DFT results

| crystal | symmetry | theory | result |
|---|---|---|---|
| La2Pt6InB | R-3m | r2SCAN | absorption of a small sphere in water (400 to 700 nm) 16 μm²/μm³; absorption of a small sphere in water (700 to 1350 nm) 4.8 μm²/μm³ |
| Br6 Na1 Ti1 Tl2 | P-1 | r2SCAN+U+rVV10 | site moments (Ti) 0.88 μB |
| Ca2 La1 Ni9 | R-3m | r2SCAN | states at the Fermi level per eV per atom of its element (Ca 3d) 0.15; states at the Fermi level per eV per atom of its element (La 5d) 0.32; states at the Fermi level per eV per atom of its element (La 4f) 0.045; states at the Fermi level per eV per atom of its element (Ni 3d) 0.62 |
| F1 Ga1 O1 | Pmmn | HSE06 | computed layer band gap 5.52 eV |